{"compound": "TiNb3Mo5", "space_group": "No. 44", "method": "PBEsol", "volume of the unit cell [Å³]": 287.5, "number of formula units Z": 2}
{"compound": "ZrMo2O8 (zirconium molybdate)", "space_group": "No. 31", "method": "r²SCAN", "volume of the unit cell (22 atoms) [Å³]": 398.9}
{"compound": "MgAg4Al3", "space_group": "C2/m", "method": "r²SCAN", "volume of the unit cell (16 atoms) [Å³]": 269.6}
{"compound": "Mg4La", "space_group": "No. 87", "method": "vdW-DF-C09", "volume of the unit cell (Z = 2) [Å³]": 257.3}
{"compound": "ZrTi7Si8", "space_group": "No. 38", "method": "PBEsol", "volume of the unit cell [Å³]": 471.1, "number of formula units Z": 2, "volume per atom [Å³]": 14.72}
{"compound": "CrAsS4", "space_group": "No. 10", "method": "PBE", "volume of the unit cell [Å³]": 274.3, "number of atoms in the cell": 12}
{"compound": "InI (indium(I) iodide)", "space_group": "No. 63", "method": "PBEsol", "volume of the unit cell [Å³]": 276.6, "number of atoms in the cell": 8}
{"compound": "tetragonal AGS", "method": "SOGGA11", "volume of the unit cell (Z = 4) [Å³]": 353.9}